Calculated properties

Formula; Symmetry; Theory; Result
orthorhombic RbLiS; Pnma; r2SCAN; "volume of the conventional unit cell (12 atoms) 320.0 Å³; volume per atom 26.67 Å³"
trigonal HfV3Mg2C2; P3m1; PBEsol; "unit cell volume 114.2 Å³; number of formula units Z 1"
cubic CaAlLaGa; F-43m; PBEsol+D3; "volume of the unit cell 394.1 Å³; number of atoms in the cell 16"
orthorhombic LuIrSi; Pnma; r2SCAN; unit-cell volume (12 atoms) 204.0 Å³